The (110) surface of CrSi (P213) (ending in half a plane of Si over CrSi) was studied in r²SCAN, where its work function equals 4.5 eV. As measured, CrSi (P213) has a work function of 3.47 eV (298 K).